First-principles data

We ran DFT-PBEsol on ordered PbS0.375Se0.625 in Pm (+1.6% biaxial strain in the (001) plane) and found that its calculated minimum direct band gap is 0.358 eV.
We ran DFT-PBEsol on Cd1 Hg2 S3 in I-4m2 (remark: without LO-TO splitting) and found that its highest-frequency Γ mode without LO–TO splitting is 274 cm-1.